Calculated properties

formula & symmetry & functional & result \\
\hline
O1 P2 Sr4 & Cmce, no. 64 & r2SCAN+rVV10 & highest phonon frequency 469 cm-1; mean phonon frequency 165 cm-1; Debye temperature of the mean phonon frequency 316 K; widest phonon gap 78 cm-1; zero point energy 30.7 meV/atom; isochoric specific heat at 298 K 0.381 J/(g K) \\
MnSeO4 & Cmcm & r2SCAN+U & highest phonon frequency 945 cm-1; highest longitudinal phonon frequency at gamma 945 cm-1; mean phonon frequency 381 cm-1; Debye temperature of the mean phonon frequency 731 K; widest phonon gap 275 cm-1; zero point energy 70.9 meV/atom \\
wurtzite-stannite ZnAg$_{2}$GeS$_{4}$ & - & DFT (r2SCAN) & highest phonon frequency 409 cm-1; highest longitudinal phonon frequency at gamma 408 cm-1; mean phonon frequency 190 cm-1; Debye temperature of the mean phonon frequency 365 K; widest phonon gap 33 cm-1; zero point energy 35.3 meV/atom \\
Cl1 Fe1 O1 & Pmmn, no. 59 & r2SCAN+U+rVV10 & highest phonon frequency 662 cm-1; mean phonon frequency 286 cm-1; Debye temperature of the mean phonon frequency 549 K; widest phonon gap 0 cm-1; zero point energy 53.2 meV/atom; isochoric specific heat at 298 K 0.582 J/(g K) \\